r²SCAN+rVV10 gives C8H10N4NiO6 (P21/c) a total spin moment of 2.00 μB per formula unit.